Formula	Symmetry	System	Theory	Remark	Result	measured
C12H12Ag2N8Zn	No. 114	-	HSE06	-	computed least direct gap 4.99 eV; computed band gap with spin-orbit coupling 4.94 eV	-
AlTl2La3	No. 12	-	r2SCAN	-	volume 30.4 Å³ per atom	-
Rh9VTi2	No. 123	-	r2SCAN	-	states at the Fermi level per eV per atom of its element (Ti 3d) 0.44; states at the Fermi level per eV per atom of its element (V 3d) 0.64; states at the Fermi level per eV per atom of its element (Rh 4d) 0.56	-
Al2CaSrSi2N6	No. 1	at 600 K	r2SCAN	-	lattice thermal conductivity within one 100 nm grain (a) 4.1 W/(m K); lattice thermal conductivity within one 100 nm grain (b) 4.4 W/(m K); lattice thermal conductivity within one 100 nm grain (c) 4.2 W/(m K)	-
VNi4Zn	C2/m	-	r2SCAN	-	bulk modulus 208 GPa	-
AlTaMn2	No. 225	double counting: fixed, bands: r2scan, kelvin: 600	r2SCAN+DMFT at 600 K with a fixed double counting, paramagnetic	-	paramagnet's gap by DMFT 0.0 eV; paramagnet's largest lasting local moment along one axis by DMFT 0.72 μB; largest instantaneous local moment along one axis by DMFT 1.96 μB	-
C8H2Mn2O6	No. 148	(11-20) surface plane, outermost layer Mn, subsurface O, from the bulk band edges	HSE06	-	surface ionization energy 5.62 eV	-
Na3SiO3(OH)·H2O	No. 14	-	r2SCAN	-	elastic constant (C46) 3.2 GPa	-
CuSbO3F	No. 2	at 300 K	r2SCAN	-	cubic forces at classical thermal displacements percent of harmonic 15; four phonon percent of heat carrying phonons scattering 9; tunnelling percent of conductivity 4	-
GaCdAg6	No. 123	-	LDA	-	density of states within about 0.2 eV of the Fermi level 0.300 states/eV per atom	-
AlxGa1−xN (x = 0.1875)/GaN, strained to AlN (0001)	-	-	HSE06 + spin-orbit coupling	-	electron barrier from the first layer into the second -0.215 eV; computed first layer's gap 3.69 eV; computed second layer's gap 3.32 eV	-
Li6AgBr8	Fm-3m	-	r2SCAN	-	computed whole band gap of the insulating spin 4.35 eV	-
LaCu2Zn4	I4/mmm	(101) surface, 8.0 Å film	HSE06	-	density of states within about 0.2 eV of the Fermi level 0.450 states/eV per atom	-
CrTaMo4Te6	Pm	-	r2SCAN+rVV10	-	volume 27.1 Å³ per atom	-
MgCdS2	P-4m2	-	r2SCAN shifted to the HSE06 gap	-	refractive index at long wavelengths 2.12; electronic permittivity 4.51; refractive index at 589 nm 2.22; birefringence at long wavelengths 0.008; birefringence at 589 nm 0.004; Abbe number 15	-
Ga2Ir2Ta2Zr	No. 166	(10-11) surface plane, 11.1 Å film	r2SCAN+SOC	doubtful: it includes the strain energy of another functional's geometry	surface energy 2.37 J/m²	-
AlZn2Pd4Sr	No. 166	-	r2SCAN	-	states at the Fermi level per eV per atom of its element (Sr 4d) 0.70; states at the Fermi level per eV per atom of its element (Pd 4d) 0.22; states at the Fermi level per eV per atom of its element (Zn 3d) 0.012; states at the Fermi level per eV per atom of its element (Al 3p) 0.52	-
Zn2Ir3Si	No. 65	-	r2SCAN	-	reflectance (450 nm) 45 %; reflectance (550 nm) 45 %; reflectance (633 nm) 47 %; reflectance (650 nm) 47 %	-
In2Zn2S5	No. 160	vacancy on the sulfur sublattice (V_S), site 3a at 0 0 0.95, in the growth that favours it most	r2SCAN+rVV10 with HSE06 band edges	further charges may be stable; The perfect crystal gains by a distortion that a defect or a carrier set off in another calculation, so it is probably unstable at 0 K, and these numbers are for the undistorted form	formation energy with Fermi level at valence band top (charge +2) 1.08 eV; formation energy with Fermi level at valence band top (charge +1) 1.51 eV; formation energy with Fermi level at valence band top (charge 0) 1.56 eV	-
Re2KO4F7	No. 13	-	r2SCAN+rVV10 and r2SCAN	-	hole Frohlich coupling 9.56; mean longitudinal polar phonon 39 meV	-
Ni2PtZn2	C2/m	-	r2SCAN	-	states at the Fermi level 0.66 per eV per atom	-
Ti2MgCaO6	No. 146	silver substituting for magnesium (Ag_Mg), 1 in 4	LDA	doubtful: it includes the strain energy of another functional's geometry	substitution energy 6.29 eV	-
PdSrGe2Si	No. 107	(101) surface plane, outermost layer Sr, subsurface Ge	r2SCAN	-	work function 2.26 eV	-
GaNi14Cr	No. 123	neutral vacancy on the nickel sublattice (V_Ni) (site 3 of 5), 32-atom cell	GAM	-	density of states within about 0.4 eV of the Fermi level 1.391 states/eV per atom; spin polarisation near the Fermi level -46.59 %; net spin moment of the cell 19.64 μB; largest spin moment on one atom 2.676 μB	-
InSbSe4	No. 12	-	optB88-vdW	without LO-TO splitting	highest zone-center phonon frequency 190 cm⁻¹	-
Al4NiBa	No. 63	-	r2SCAN	-	electrons per atom (filled shells, Ba 5p) 5.9; band centre from the Fermi level (filled shells, Ba 5p) -12.92 eV; electrons per atom (filled shells, Ni 3d) 8.9; band centre from the Fermi level (filled shells, Ni 3d) -2.23 eV; electrons per atom (filled shells, Al 3p) 2.3; band centre from the Fermi level (filled shells, Al 3p) -2.75 eV	-
Zn2Rh3	No. 123	-	r2SCAN	-	absorption of a small sphere in water (400 to 700 nm) 16 μm²/μm³; absorption of a small sphere in water (700 to 1350 nm) 3.4 μm²/μm³	-
film of tetragonal TiAl3(001) on β-ZrMo2O8(001)	-	-	r2SCAN+rVV10	this method failed a lab check: work of separation	work of separation 2.71 J/m²	-
Bi2SiS4	No. 166	-	HSE06+D3	-	computed least direct gap 0.87 eV; computed band gap with spin-orbit coupling 0.31 eV; density 6.07 g/cm³; energy above competing phases 298 meV/atom	-
SnPdY	No. 189	-	r2SCAN	-	resistivity rise at 300 K 0.35 % per K; resistivity at 77 K 5.7 μΩ cm; resistivity of 8nm wire along best of three axes at 300 K 32 μΩ cm; current weighted mean free path at 300 K 10 nm; Drude lifetime at 300 K 18 fs; electronic thermal conductivity by Wiedemann Franz at 300 K 25 W/(m K)	-
WTa2SiC4	No. 156	-	HSE06	-	volume 12.7 Å³ per atom	-
B1 RbCl	-	-	r2SCAN0	-	computed band gap 7.31 eV	band gap 8.2 eV (rocksalt, 80 K, direct, Γ15(3/2)-Γ1 interband threshold, optical absorption)